formula	symmetry	case	theory	result
WVB2	Amm2	-	DFT (r2SCAN)	incompressibility 327 GPa
Pt2Ge3	Pnma	-	DFT (r2SCAN)	V/N 18 Å³ per atom
HfZrMo4O16	Pm	+1.6% biaxial strain in the (001) plane	DFT (r2SCAN)	maximum first-shell Mo–neighbour separation r_max 1.813 Å; lattice strain perpendicular to the (001) planes -1.045 %
FeRhIr2	Pmm2	-	DFT (r2SCAN)	Fe-site μ_spin magnitude (incl. SOC) 3.18 μB; Rh-site μ_spin magnitude (incl. SOC) 0.18 μB